r2SCAN+rVV10 predicts that RhTeAt [C2/m, no. 12] has a density of states effective mass of holes of 1.9 m_e, a N_v at 300 K of 6.4e+19 per cm³ and a valence-band separation E_v1 − E_v2 of 0.36 eV. r2SCAN+rVV10 gives platinum tetrafluoride [Cmce, no. 64] a density of states effective mass of holes of 11 m_e, a N_v at 300 K of 9.5e+20 per cm³ and a valence-band separation E_v1 − E_v2 of 0.04 eV. r2SCAN+rVV10 predicts that AgSbSBr2 [Cmcm, no. 63] has a density of states effective mass of holes of 1.2 m_e, a N_v at 300 K of 3.5e+19 per cm³ and a valence-band separation E_v1 − E_v2 of 0.48 eV. r2SCAN+rVV10 gives AsSeS [C2/m] a density of states effective mass of holes of 2.1 m_e, a N_v at 300 K of 7.6e+19 per cm³ and a valence-band separation E_v1 − E_v2 of 0.50 eV. r2SCAN+rVV10 gives InScS3 [Cmc21, no. 36] a density of states effective mass of holes of 0.96 m_e, a N_v at 300 K of 2.4e+19 per cm³ and a valence-band separation E_v1 − E_v2 of 0.25 eV. r2SCAN+U+rVV10 gives Au2MnF8 [P-1, no. 2] a density of states effective mass of holes of 13 m_e, a N_v at 300 K of 1.2e+21 per cm³ and an E(VB) − E(VB−1) in the spin channel of the valence-band maximum of 0.33 eV.